crystal; space group; method; result
VFe2ScN; P4/mmm; r2SCAN meta-GGA; "unit-cell volume (Z = 1) 61.69 Å³; volume per atom 12.34 Å³"
NbCrC2; P-6m2; r2SCAN meta-GGA; unit cell volume (Z = 1) 39.66 Å³